Simulation summary

Task: estimate the r²SCAN result for Ca2Pt9Al16 (space group Immm, #71).
Answer: width of the hyperbolic frequency range 0.00 eV and mean imaginary part of the interband dielectric function from 800 to 2500 nm 38

Task: estimate the r²SCAN result for Sc4InSnC2 (space group P-6m2, #187).
Answer: width of the hyperbolic frequency range 0.44 eV and mean imaginary part of the interband dielectric function from 800 to 2500 nm 19